Simulation summary

crystal, symmetry, functional, largest longitudinal component of the piezoelectric stress tensor in any direction [C/m2], max. longitudinal piezo coefficient d [pC/N], largest piezoelectric shear constant d [pC/N], absolute value of the hydrostatic piezoelectric charge coefficient [pC/N], maximum longitudinal piezoelectric voltage coefficient [mV m/N], largest squared electromechanical coupling coefficient for thickness vibration [%]
BaCoTeO6, C2, r2SCAN+U and HSE06, 0.31, 3.4, 7.2, 0.4, 31.6, 0.4
WPdSrO6, "P312, #149", DFT-r2SCAN, 0.23, 3.1, 7.8, 0.0, 20.6, 0.2
Cu2ZnIn2S5, Cm, DFT-r2SCAN, 0.27, 3.5, 7.1, 0.2, 33.9, 0.6
WVSe2S2, "P-6m2, #187", r2SCAN+U+rVV10 and HSE06, 0.16, 1.2, 2.5, 0.0, 8.3, 0.1
gallium(III) selenide (Ga2Se3), "I41md, #109", r2SCAN+rVV10 and r2SCAN, 0.09, 1.7, 3.6, 1.4, 23.1, 0.2
MgAg2GeS4, "I-4, #82", DFT-r2SCAN, 0.36, 8.9, 19.1, 0.0, 115, 2.0
ordered CdSe0.25S0.75, "R3m, #160", r2SCAN+rVV10 and r2SCAN, 0.37, 7.5, 12.9, 0.1, 88.5, 1.8